DFT results

DFT-r2SCAN predicts that the interface between CaAg and AlGaN2(0001) has a γ_int of 0.83 J/m². DFT-r2SCAN gives the interface between La2Ni3 and In2AsP(001) a γ_int of -2.22 J/m². DFT-r2SCAN predicts that the interface between NiB and AlGaN2(000-1) has a γ_int of 1.48 J/m². DFT-r2SCAN gives Sc2Pt on AlN(10-10) a γ_int of 1.23 J/m². DFT-r2SCAN predicts that the interface between TiC and Ge(100) has a γ_int of 0.87 J/m². DFT-r2SCAN predicts that the interface between HfRh3 and SiGe(100) has a γ_int of -0.70 J/m². DFT-r2SCAN predicts that the interface between Ho and 4H-SiC(0001) has a γ_int of 0.26 J/m². DFT-r2SCAN predicts that WB2 on 4H-SiC(0001) has a γ_int of 1.28 J/m². DFT-r2SCAN predicts that NbCrN on c-BN(001) has a γ_int of 1.76 J/m². DFT-r2SCAN gives the interface between HfGa3 and BP(110) a γ_int of 1.57 J/m². DFT-r2SCAN gives the interface between CoSi2 and Si(100), with Ag segregation a γ_int of 1.32 J/m². DFT-r2SCAN predicts that Zr5Te4 on Si(001) has a γ_int of 0.70 J/m². DFT-r2SCAN gives the interface between Pt2Ge and GaN(0001) a γ_int of 0.78 J/m². DFT-r2SCAN gives the interface between TiSi2 and CdS(0001) a γ_int of 0.72 J/m². DFT-r2SCAN gives Y3Si5 on InGaAs2(001) a γ_int of 0.00 J/m². DFT-r2SCAN gives the interface between ZrCu5 and 3C-SiC(100) a γ_int of 1.68 J/m².